Simulation summary

Formula & Symmetry & Method & Result \\
\hline
Na2CO3 & C2/m & GGA-PBE & cell volume V (24 atoms) 287.3 Å³ \\
V₅Ga₂C₃ & #166 & r²SCAN & unit-cell volume (hexagonal axes) 336.0 Å³; number of atoms in the cell 30 \\
MnSn₂SbTe₅ & #36 & r2SCAN+rVV10 & volume of the unit cell (Z = 4) 1119 Å³ \\
AlSb (aluminum antimonide) & #216 & LAK & unit-cell volume (8 atoms) 246.2 Å³ \\
Sc2OI3 & C2/m & r2SCAN+rVV10 & unit-cell volume (24 atoms) 693.6 Å³; volume per atom 28.90 Å³ \\
TlCeCuS₃ & #63 & r²SCAN & conventional cell volume 583.4 Å³; number of atoms in the cell 24 \\
NiPt3Ga & Cmcm & r²SCAN & cell volume (Z = 4) 281.6 Å³; volume per atom 14.08 Å³ \\
KCoSe₂ & #166 & HSE & unit cell volume (hexagonal axes) 254.5 Å³; number of formula units Z 3 \\